Computed values

| Crystal | Space group | Theory | Result |
|---|---|---|---|
| HfMn3 | P3m1, #156 | r2SCAN | cell volume V 186.7 Å³; number of atoms in the cell 12 |
| Ru2SiZn | Cmcm, #63 | r2SCAN | cell volume V (Z = 4) 214.1 Å³ |
| AsCaO6V | Cm, #8 | PBEsol | cell volume V 261.0 Å³; number of formula units Z 2 |
| C2O6Rb2Zn | R-3m, #166 | r2SCAN | cell volume V (hexagonal axes) 433.0 Å³; number of formula units Z 3; volume per atom 13.12 Å³ |
| BaCdTeS | Cmc21 | vdW-DF-cx | cell volume V (16 atoms) 485.8 Å³; volume per atom 30.36 Å³ |
| LaTiAs2 | C2/m | r²SCAN+rVV10 | cell volume V (Z = 4) 367.4 Å³ |
| H2La2SSe | P-3m1, #164 | PBEsol | cell volume V (6 atoms) 108.6 Å³ |
| Al2Bi3Cs3GaH3 | R3, #146 | PBEsol | cell volume V (hexagonal axes) 1052 Å³; number of atoms in the cell 36 |
| TaNb6W3 | P21/m | r2SCAN | cell volume V 345.6 Å³; number of formula units Z 2 |
| arsenic(V) oxide | Pnma, #62 | r²SCAN+rVV10 | cell volume V (Z = 4) 317.5 Å³ |
| thorium ditelluride | P-3m1, #164 | r²SCAN+D4 | cell volume V 122.0 Å³; number of atoms in the cell 3 |
| SeTa2 | P4/nmm, #129 | r²SCAN+rVV10 | cell volume V (6 atoms) 113.2 Å³ |
| Mg2TaS3 | P-3m1 | LDA | cell volume V 96.92 Å³; number of formula units Z 1; volume per atom 16.15 Å³ |
| NaCl-type barium monoxide | - | HSE06 | cell volume V 169.3 Å³; number of atoms in the cell 8; volume per atom 21.16 Å³ |
| K3LuTe6Y2 | C2/m, #12 | PBEsol | cell volume V (24 atoms) 813.4 Å³ |
| BrI3Pb3S | P2_1/m, #11 | r²SCAN+rVV10 | cell volume V (16 atoms) 557.0 Å³ |
| In2S2Se | R-3m | rev-vdW-DF2 | cell volume V (hexagonal axes, Z = 3) 351.8 Å³ |
| Ag2SiTe4Zn | I-42m, #121 | rev-vdW-DF2 | cell volume V (Z = 2) 494.8 Å³ |
| CaHgLi | Imm2, #44 | PBEsol | cell volume V 285.7 Å³; number of atoms in the cell 12 |
| NaGdCu6O8 | Pm-3 | r2SCAN | cell volume V 170.4 Å³; number of formula units Z 1 |
| CdMnPdTi | Pmmm, #47 | PET-OMat-S (machine-learned potential) | cell volume V 63.38 Å³; number of atoms in the cell 4; volume per atom 15.84 Å³ |
| vanadium monoxide | R-3m, #166 | r2SCAN | cell volume V (hexagonal axes) 52.24 Å³; number of formula units Z 3 |
| Al2C2Ca | P2/m, #10 | PET-MAD-S 1.6 (machine-learned potential) | cell volume V 73.09 Å³; number of atoms in the cell 5 |
| C18H14O2S2 | P-1 | r²SCAN+rVV10 | cell volume V 363.7 Å³; number of atoms in the cell 36 |
| GaInSe2 | P3m1, #156 | r²SCAN+D3(BJ) | cell volume V 431.8 Å³; number of formula units Z 4 |
| As2Au2BaPb | P-3m1, #164 | AM05 | cell volume V 150.5 Å³; number of formula units Z 1 |
| CaHfPt2Sn | I-4m2, #119 | PBEsol | cell volume V 215.2 Å³; number of atoms in the cell 10 |
| CsCuF4 | P4/mmm, #123 | SevenNet-0 (machine-learned potential) | cell volume V (6 atoms) 98.61 Å³ |
| manganese(II) tungstate | I4_1md, #109 | PBE+U | cell volume V 290.4 Å³; number of atoms in the cell 24 |
| PtSiZr | F-43m, #216 | PET-OMat-S+D3(BJ) (machine-learned potential) | cell volume V 223.3 Å³; number of atoms in the cell 12 |
| FH2In | P4/mmm, #123 | r2SCAN | cell volume V (Z = 1) 60.37 Å³ |
| NiAs-type PtBi | P63/mmc | r²SCAN+rVV10 | cell volume V (4 atoms) 90.72 Å³ |